Calculated properties

Q: What does optB88-vdW give for B2 AlY?
A: The unit-cell volume is 46.91 Å³ and the number of formula units Z is 1.

Q: What does DFT (PBEsol) give for trigonal LiYSeTe [P3m1]?
A: The volume of the unit cell is 109.9 Å³ and the number of formula units Z is 1.

Q: What does MACE-MPA-0 (machine-learned potential) give for rhombohedral Ti2Co3Ag2 [R3m]?
A: The volume of the unit cell (hexagonal axes) is 305.6 Å³, the number of formula units Z is 3 and the volume per atom is 14.55 Å³.

Task: estimate the PET-OMat-S (machine-learned potential) result for tetragonal CuHg2GaTe4 [I-42m].
Answer: unit cell volume (16 atoms) 517.2 Å³ and volume per atom 32.32 Å³

Task: estimate the DFT (PBEsol) result for hexagonal Mo2CP [P63/mmc].
Answer: cell volume V 98.43 Å³ and number of formula units Z 2

Task: estimate the DFT (PBEsol) result for rhombohedral SnGeSeTe [R3m].
Answer: unit cell volume (hexagonal axes) 316.3 Å³, number of atoms in the cell 12 and volume per atom 26.36 Å³

Q: What does r2SCAN meta-GGA give for orthorhombic Ta5Sn [Cmmm]?
A: The volume of the conventional unit cell (12 atoms) is 221.4 Å³ and the volume per atom is 18.45 Å³.

Q: What does HSEsol give for cubic RbTaBr6 [F-43m]?
A: The cell volume V is 1168 Å³, the number of atoms in the cell is 32 and the volume per atom is 36.49 Å³.

Task: estimate the HSE06 hybrid DFT result for CaPb2S3 [I4/mmm].
Answer: volume of the unit cell (12 atoms) 306.8 Å³

Task: estimate the MS1 result for hexagonal TiPtSi [P-62m].
Answer: conventional cell volume 132.1 Å³ and number of atoms in the cell 9

Q: What does r2SCAN meta-GGA give for trigonal Ti2Bi2N [P-3m1]?
A: The conventional cell volume (Z = 1) is 99.75 Å³ and the volume per atom is 19.95 Å³.

Q: What does PET-OMat-S (machine-learned potential) give for orthorhombic WMoIr2Co4 [Amm2]?
A: The unit cell volume (16 atoms) is 204.4 Å³ and the volume per atom is 12.78 Å³.

Q: What does r²SCAN+D4 give for rhombohedral KAl3(SO4)2(OH)6 [R-3m]?
A: The conventional cell volume (hexagonal axes, 78 atoms) is 718.4 Å³.

Task: estimate the r2SCAN meta-GGA result for cubic PtO2 [Pa-3].
Answer: cell volume V 120.0 Å³ and number of atoms in the cell 12

Task: estimate the DFT (PBEsol) result for orthorhombic ScCuSnSe2Te [Cmcm].
Answer: cell volume V (24 atoms) 550.0 Å³

Q: What does r2SCAN meta-GGA give for hexagonal TiCuGe [P-62m]?
A: The cell volume is 130.4 Å³, the number of formula units Z is 3 and the volume per atom is 14.49 Å³.

Task: estimate the MACE-MPA-0 (machine-learned potential) result for orthorhombic PbO [P212121].
Answer: unit cell volume 335.7 Å³ and number of formula units Z 8

Task: estimate the r²SCAN+rVV10 result for tetragonal Br [I4/mmm].
Answer: cell volume V 56.21 Å³ and number of atoms in the cell 2

Q: What does DFT (PBEsol) give for tetragonal ZrPbO4 [I41/a]?
A: The unit cell volume is 289.3 Å³ and the number of formula units Z is 4.

Task: estimate the r2SCAN meta-GGA result for cubic Th4SbTe3 [Im-3m].
Answer: unit cell volume 460.5 Å³ and number of atoms in the cell 16

Q: What does r²SCAN+rVV10 give for CuGa5Te8 [P-42m]?
A: The cell volume (14 atoms) is 416.1 Å³.

Q: What does r²SCAN+D3 give for CaSiAsBr3 [P3m1]?
A: The unit cell volume is 171.6 Å³, the number of atoms in the cell is 6 and the volume per atom is 28.60 Å³.

Task: estimate the r2SCAN meta-GGA result for Ca5Mg4N6 [C2/m].
Answer: conventional cell volume (Z = 2) 426.9 Å³ and volume per atom 14.23 Å³

Task: estimate the r2SCAN meta-GGA result for tetragonal PtBe12 [I4/mmm].
Answer: unit-cell volume 218.4 Å³ and number of formula units Z 2